[PBE+D3] alpha-AgGaO2 (R-3m): unit cell volume (hexagonal axes, Z = 3) = 146.0 Å³, volume per atom = 12.17 Å³
[r2SCAN+rVV10] rhombohedral KNa2Te (R3m, No. 160): cell volume (hexagonal axes, Z = 3) = 459.0 Å³